1. TiTa<sub>2</sub>W<sub>3</sub> [Cmm2]: HISS+SOC cell volume V (Z = 2) 199.7 Å³
2. InGaSb<sub>2</sub> [P3m1]: DFT-PBEsol conventional cell volume 125.8 Å³, number of formula units Z 1
3. Sc<sub>2</sub>S [P-3m1]: DFT-r2SCAN unit-cell volume 62.13 Å³, number of formula units Z 1, volume per atom 20.71 Å³
4. Cu<sub>2</sub>CdSnS<sub>4</sub> [I-4]: DFT-r2SCAN unit cell volume 338.6 Å³, number of formula units Z 2, volume per atom 21.16 Å³
5. GaSb<sub>2</sub>BP<sub>4</sub> [Pm]: DFT-HSE06 cell volume 178.8 Å³, number of formula units Z 1, volume per atom 22.35 Å³
6. ordered Ba0.5Sr0.5HfO3 [P4/mmm]: PET-OMat-S (machine-learned potential) volume of the unit cell (10 atoms) 145.0 Å³
7. Ra(H<sub>2</sub>S)(SH)<sub>2</sub> [Pmc2<sub>1</sub>]: r2SCAN+rVV10 unit cell volume 317.6 Å³, number of formula units Z 2, volume per atom 19.85 Å³
8. HgH2SeBr2 [Cmc21]: r2SCAN+rVV10 unit cell volume 534.2 Å³, number of formula units Z 4
9. La<sub>17</sub>TiSn<sub>6</sub>O<sub>36</sub> [P1]: DFT-r2SCAN unit cell volume (Z = 1) 1040 Å³
10. Hg<sub>3</sub>Ga<sub>3</sub>S<sub>3</sub>Te<sub>2</sub>Se [P31m]: HSE06+D3(BJ) cell volume V (Z = 1) 286.4 Å³, volume per atom 23.87 Å³
11. TiTaAlC [P-3m1]: r2SCAN+SOC cell volume (8 atoms) 112.4 Å³
12. BaCaP2Se6 [P21]: HSEsol unit cell volume 527.0 Å³, number of atoms in the cell 20
13. Ag<sub>2</sub>ZnSiS<sub>4</sub> [I-42m]: PET-OMat-S (machine-learned potential) volume of the unit cell 340.4 Å³, number of atoms in the cell 16, volume per atom 21.27 Å³
14. Tb<sub>2</sub>InGe<sub>2</sub> [P4/mbm]: DFT-r2SCAN volume of the conventional unit cell (Z = 2) 227.7 Å³
15. Hf [Im-3m]: DFT-r2SCAN cell volume V 44.32 Å³, number of atoms in the cell 2
16. C<sub>4</sub>H<sub>3</sub>N<sub>3</sub>O<sub>4</sub>Zn [Pca2<sub>1</sub>]: r2SCAN+rVV10 cell volume V (Z = 4) 677.4 Å³, volume per atom 11.29 Å³
17. cesium thallium iodide CsTlI2 [#123]: r2SCAN+rVV10 conventional cell volume 165.4 Å³, number of atoms in the cell 4
18. Mn<sub>6</sub>BSi<sub>2</sub> [P-62m]: DFT-r2SCAN cell volume 108.0 Å³, number of formula units Z 1, volume per atom 12.00 Å³
19. BaIrTe [P-6m2]: optB86b-vdW unit cell volume (3 atoms) 84.98 Å³
20. WCo<sub>3</sub>Si<sub>4</sub> [R3]: DFT (LDA) cell volume (hexagonal axes) 278.7 Å³, number of atoms in the cell 24, volume per atom 11.61 Å³
21. Ca<sub>4</sub>AgSi<sub>4</sub> [Immm]: DFT-r2SCAN unit cell volume 411.7 Å³, number of formula units Z 2
22. YRuSn [P4/nmm]: DFT-r2SCAN conventional cell volume 136.6 Å³, number of atoms in the cell 6, volume per atom 22.77 Å³
23. ZrV<sub>4</sub>Mo<sub>3</sub> [P4/mmm]: SCAN cell volume (Z = 1) 120.2 Å³, volume per atom 15.03 Å³
24. ZrZnCu [P-6m2]: DFT (LDA) cell volume V 43.90 Å³, number of atoms in the cell 3
25. MgHg<sub>2</sub>Se<sub>3</sub> [P6<sub>3</sub>mc]: rSCAN volume of the unit cell 342.5 Å³, number of atoms in the cell 12
26. KVBr<sub>3</sub> [P6<sub>3</sub>/mmc]: r2SCAN+U+rVV10 cell volume 288.7 Å³, number of atoms in the cell 10
27. Ca<sub>3</sub>PClBr<sub>2</sub> [P4/mmm]: PET-OMAD-S (machine-learned potential) unit cell volume 189.4 Å³, number of formula units Z 1
28. Zr<sub>3</sub>TiO [Pm-3m]: DFT-r2SCAN volume of the conventional unit cell (Z = 1) 89.70 Å³
29. V<sub>4</sub>Re [I4/m]: DFT-r2SCAN unit cell volume (Z = 2) 134.8 Å³
30. β-Zr: DFT-r2SCAN (remark: doubtful) unit cell volume 45.94 Å³, number of atoms in the cell 2
31. MgSc<sub>2</sub>S<sub>4</sub> thiospinel: PET-MAD-S 1.6+D3(BJ) (machine-learned potential) cell volume V 1193 Å³, number of atoms in the cell 56, volume per atom 21.30 Å³
32. In2SiGeO6 [P31m]: DFT-r2SCAN unit-cell volume 140.7 Å³, number of formula units Z 1